First-principles data

Compound & Space group & Theory & Result \\
\hline
Y$_{2}$NiGe$_{6}$ & Cmmm & r²SCAN & ΔH$_{f}$ -0.5 eV per atom \\
ScW$_{2}$Mo$_{8}$ & C2/m & r²SCAN & elastic constant C$_{11}$ 413 GPa; elastic constant C$_{12}$ 145 GPa; elastic constant C$_{13}$ 156 GPa; elastic constant C$_{22}$ 448 GPa; elastic constant C$_{23}$ 143 GPa; elastic constant C$_{33}$ 426 GPa \\